| formula | symmetry | case | functional | result |
|---|---|---|---|---|
| HfS3 | P21/m | at 300 K | r2SCAN+rVV10 | upper cut-off frequency enclosing 50% of the integrated spectral thermal conductivity κ(ω) 55 1/cm; upper cut-off frequency enclosing 90% of the integrated spectral thermal conductivity κ(ω) 135 1/cm |
| tetragonal BiThTe | P4/nmm | - | r2SCAN+rVV10 | N(E_F) including spin-orbit coupling 0.49 per eV per atom |
| tetragonal Co2PtNi | I4/mmm | (100) plane strained biaxially by -1% | DFT-PBEsol | lowest zone-center optical phonon frequency (negative if imaginary) 167.1 1/cm |
| Na2CuF4 | P21/c | - | DFT-r2SCAN | mean on-site force constant Φ_ii of Na 60 N/m; mean on-site force constant Φ_ii of Cu 255 N/m; mean on-site force constant Φ_ii of F 100 N/m |
| orthorhombic Ba(OH)2·H2O | Pmc21 | - | r2SCAN+rVV10 | average Bader charge of Ba 1.62 e; average Bader charge of O -1.32 e; average Bader charge of H 0.59 e |
| orthorhombic SiCl3F | Pnma | - | r2SCAN+rVV10 shifted to the HSE06 gap | n_a(589 nm) 1.52; index of refraction along b at a wavelength of 589 nm 1.61; n (E ∥ c, λ = 589 nm) 1.60 |
| La2YO3 | P-3m1 | +2.4% biaxial strain in the (0001) plane | DFT-PBEsol | lowest zone-center optical phonon frequency (negative if imaginary) 107.0 1/cm |
| AuCuIn2 | P-6m2 | - | PET-OMat-S (machine-learned potential) | elastic tensor component C11 67.67 GPa; elastic tensor component C12 73.85 GPa; elastic tensor component C13 52.97 GPa; elastic tensor component C33 159.2 GPa; elastic tensor component C44 17.50 GPa |
| monoclinic Ca3Si2O6(OH)2·2H2O | Cc | - | DFT-r2SCAN | NLO coefficient d_powder 0.22 pm/V; maximum second-order NLO coefficient d for co-polarized fundamental and SH waves 0.40 pm/V; Miller's ratio 0.045 pm/V |
| MgV2Co3Sb3 | Cc | - | DFT-r2SCAN | first-order pressure coefficient of the electronic gap 4.3 meV/GPa; calculated ∂E_g/∂(ln V) -0.62 eV; calculated V(∂E_g^dir/∂V) -0.64 eV; bulk modulus 144 GPa |
| monoclinic Pt10NiPd | P2/m | - | DFT-HSE06 | net spin moment 0.34 Bohr magnetons per atom |
| SiGe | - | Mn migration by the interstitial mechanism, ordered zinc-blende, charge +1, unpaired electrons: 4 | DFT-HSE06 | 3D migration barrier 0.56 eV |